Simulation summary

compound  space group  functional  result
Sn₂Ag₃Ge₃P₆  I4̄3m, No. 217  r2SCAN meta-GGA  rms displacement along one axis at 298 K (Ag) 0.124 Å; rms displacement along one axis at 298 K (Sn) 0.094 Å; rms displacement along one axis at 298 K (Ge) 0.084 Å; rms displacement along one axis at 298 K (P) 0.087 Å
AlRbSe₂  Fddd, No. 70  r2SCAN+rVV10  rms displacement along one axis at 298 K (Rb) 0.182 Å; rms displacement along one axis at 298 K (Al) 0.133 Å; rms displacement along one axis at 298 K (Se) 0.150 Å
GaRuMoLi  F4̄3m, No. 216  r2SCAN meta-GGA  rms displacement along one axis at 298 K (Li) 0.096 Å; rms displacement along one axis at 298 K (Mo) 0.057 Å; rms displacement along one axis at 298 K (Ru) 0.059 Å; rms displacement along one axis at 298 K (Ga) 0.070 Å
M-dysprosium orthotantalate  -  r2SCAN meta-GGA  rms displacement along one axis at 298 K (Dy) 0.062 Å; rms displacement along one axis at 298 K (Ta) 0.057 Å; rms displacement along one axis at 298 K (O) 0.076 Å
SnHgSe  P3m1, No. 156  r2SCAN+rVV10  rms displacement along one axis at 298 K (Hg) 0.152 Å; rms displacement along one axis at 298 K (Sn) 0.140 Å; rms displacement along one axis at 298 K (Se) 0.138 Å
MgAgF₃  Pnma, No. 62  r2SCAN meta-GGA  rms displacement along one axis at 298 K (Ag) 0.119 Å; rms displacement along one axis at 298 K (Mg) 0.081 Å; rms displacement along one axis at 298 K (F) 0.123 Å
o-phosphoric anhydride  -  r2SCAN meta-GGA  rms displacement along one axis at 298 K (P) 0.087 Å; rms displacement along one axis at 298 K (O) 0.115 Å
škáchaite (CaCoC₂O₆)  -  r2SCAN+U  rms displacement along one axis at 298 K (Ca) 0.090 Å; rms displacement along one axis at 298 K (Co) 0.081 Å; rms displacement along one axis at 298 K (C) 0.083 Å; rms displacement along one axis at 298 K (O) 0.100 Å